DFT results

Task: estimate the HSE06 result for Ba₄AgAuI₂ (P2/m).
Answer: calculated band-gap energy 0.0 eV

Task: estimate the r2SCAN+U+rVV10 result for iron(II) bromide (C2/m).
Answer: hole effective mass along a 1.7 m_e, hole eff. mass (b direction) 4.5 m_e and hole effective mass along the c axis 45 m_e

Task: estimate the r2SCAN+U result for Li₂FeF₅ (C2/c).
Answer: single-axis rms displacement u_rms (Li, 298 K) 0.135 Å, single-axis rms displacement u_rms (Fe, 298 K) 0.088 Å and single-axis rms displacement u_rms (F, 298 K) 0.113 Å

Task: estimate the r2SCAN+rVV10 shifted to the HSE06 gap result for C₆H₁₁N₇O₄ (P1̄).
Answer: photon energy at which the direct absorption coefficient reaches 1 μm⁻¹ 3.83 eV, calculated absorption edge offset above Eg 0.12 eV, photon energy at which the direct absorption coefficient reaches 10 μm⁻¹ 4.33 eV, direct-transition absorption coefficient α(589 nm) 0.00 per μm and ideal solar conversion efficiency of a 0.5 micron thick PV cell without phonon-assisted absorption 0.1 %

Task: estimate the r2SCAN result for PtAg₆Au (P4/mmm).
Answer: electronic density of states at the Fermi level N(EF) 0.22 per eV per atom

Task: estimate the r2SCAN result for CdZn₄O₅(1110) surface (I4̄m2) (top layer CdZn₄O₅, then CdZn₄O₅).
Answer: perpendicular relaxation of the outermost zinc atoms away from the slab's central plane -0.28 Å and perpendicular relaxation of the outermost cadmium atoms away from the slab's central plane -0.03 Å

Q: What does r2SCAN+rVV10 give for CsTmSiS4 (P212121)?
A: The m*_DOS (electrons) is 2.8 m_e, the Nc at 300 K is 1.2e+20 cm^-3, the energy separation between the two lowest conduction bands is 0.00 eV, the hole eff. mass is 2.3 m_e, the valence-band density-of-states effective mass is 5.2 m_e and the Nv at 300 K is 2.9e+20 cm^-3.

Task: estimate the HSE06 result for Sr₂NiI₆ (C2/m).
Answer: average electron effective mass 0.80 m_e

Q: What does HSE06 give for the C_O–Ge_Zr complex in monoclinic zirconium dioxide (P2₁/c) (remark: the host may rearrange around C_O–Ge_Zr(+6); C_O–Ge_Zr(+6) may not be converged)?
A: The metastable (+5/+6) level relative to the valence band maximum is 2.99 eV and the metastable (+5/+6) level's depth below the conduction band minimum is 2.22 eV.

Task: estimate the r2SCAN+rVV10 with HSE06 band edges result for the 2D heterostructure WSSe/MoSe₂ (remark: this method failed a lab check: barrier for holes).
Answer: valence band discontinuity ΔEv (positive if higher in MoSe₂) -0.383 eV

Q: What does r2SCAN give for MnTiN2 (P4/mmm)?
A: The B0 is 241 GPa.

Q: What does r2SCAN+rVV10 give for KTl2AcBr6 (P21/c)?
A: The average volume per atom is 37 Å^3/atom.

Q: What does HSE06 give for Na₃Ba₂US₆ (C2/m)?
A: The calculated Eg (direct) is 2.77 eV.

Task: estimate the r2SCAN+U result for Cu₂Cd₃O₅ (P2₁/c).
Answer: modulus of rigidity (G) 50 GPa and E-modulus 134 GPa

Task: estimate the r2SCAN result for niobium oxyphosphate (C2/c).
Answer: energy relative to competing phases 201 meV atom⁻¹

Q: What does r2SCAN give for Mg₃Pd₂In₂ (R3̄m)?
A: The EFG tensor eigenvalue Vzz for Pd is 3.82 ×10²¹ V/m², the Pd quadrupolar asymmetry parameter ηQ is 0.00, the Pd quadrupolar coupling constant CQ (absolute value) is 61.0 MHz, the maximum palladium nuclear quadrupole resonance (NQR) frequency is 18.3 MHz, the EFG tensor eigenvalue Vzz for In is 14.6 ×10²¹ V/m² and the In quadrupolar asymmetry parameter ηQ is 0.00.

Task: estimate the r2SCAN result for CrMn₄Si₂ (P4/nmm).
Answer: modulus of rigidity (G) 73 GPa and E-modulus 181 GPa

Task: estimate the r2SCAN result for Y₄TiSi₂O₉F₆ (Cmcm).
Answer: static εr 12

Task: estimate the r2SCAN result for UFe₂Ni (P4/mmm).
Answer: unscreened plasma energy of the conduction electrons 4.45 eV, smallest principal value of unscreened ħω_p 4.13 eV, first (lowest) plasmon energy 12.36 eV, solar absorptance at zero transmittance 41 %, visible light transmittance of a 10 nm film 17 % and hyperbolic window width 0.00 eV

Q: What does r2SCAN give for Ca₂NiCuH₆ (Fm3̄m)?
A: The formation energy from the elements is -0.4 eV atom⁻¹.

Task: estimate the r2SCAN with spin–orbit coupling result for Ni₃Pd₄Cu (C2/m).
Answer: magnetic hardness parameter 1.44, upper limit of the energy product 37 kJ/m³ and spin-only saturation magnetization μ₀M_s 0.43 T

Q: What does r2SCAN+rVV10 give for Al₂Se₂S (I4₁md)?
A: The Al–S nearest-neighbor distance is 2.21 Å and the Al–Se nearest-neighbor distance is 2.40 Å.

Task: estimate the r2SCAN+rVV10 with HSE06 band edges result for the V_Sn defect in MgHgSn₂P₄ (I4̄) (2d site at (0, 0.5, 0.75), at the chemical potential limit giving the lowest defect formation energy).
Answer: energy of formation for net charge +2 with the electron chemical potential at the VBM 1.22 eV, energy of formation for net charge +1 with the electron chemical potential at the VBM 1.47 eV, energy of formation for net charge 0 with the electron chemical potential at the VBM 1.78 eV, energy of formation for net charge -1 with the electron chemical potential at the VBM 3.32 eV, energy of formation for net charge -2 with the electron chemical potential at the VBM 4.59 eV and energy of formation for net charge -3 with the electron chemical potential at the VBM 6.74 eV

Task: estimate the r2SCAN result for Hf2Mn (Fd-3m).
Answer: average volume per atom 19 Å^3/atom

Task: estimate the LDA result for Au₂AgCoIn₂ (P4̄m2) (remark: not the ground state).
Answer: DOS within ~0.2 eV of EF 0.854 states/eV per atom, spin polarization P close to the Fermi level -53.12 % and highest spin moment of any atom 1.566 Bohr magnetons

Q: What does r2SCAN+rVV10 give for Cs₃As₂Cl₉ (P3̄m1) (remark: without LO-TO splitting)?
A: The highest Γ-point phonon frequency is 319 cm^-1.

Q: What does r2SCAN+rVV10 give for monolayer GaS on Cu(111)?
A: The ideal work of separation (unrelaxed) is 0.577 J/m², the interface distance d is 2.434 Å, the work function Φ of the contact is 5.049 eV and the vacuum level with the sheet relative to that without it is -0.953 eV.

Task: estimate the r2SCAN result for YSc₂Rh₃ (P4/mmm).
Answer: average volume per atom 18 Å^3/atom

Q: What does r2SCAN+rVV10 give for RbLaSiS4 (Pnma)?
A: The elastic stiffness C11 is 46.1 GPa, the elastic stiffness C12 is 11.3 GPa, the elastic stiffness C13 is 15.1 GPa, the elastic stiffness C22 is 66.8 GPa, the elastic stiffness C23 is 17.1 GPa and the elastic stiffness C33 is 43.4 GPa.

Task: estimate the r2SCAN result for Ti₅Mo₂Rh (Pbam).
Answer: electronic density of states at the Fermi level N(EF) 0.74 per eV per atom

Q: What does r2SCAN+rVV10 give for YPSe₂S₂ (P1̄)?
A: The mean Bader atomic volume of yttrium is 14.9 Å^3, the mean Bader atomic volume of phosphorus is 12.4 Å^3, the mean Bader atomic volume of selenium is 32.1 Å^3 and the mean Bader atomic volume of sulfur is 28.5 Å^3.

Q: What does r2SCAN give for Ag₃InGa₃(0001) surface (P6₃/mmc) (9.5 Å slab)?
A: The work function φ is 4.3 eV.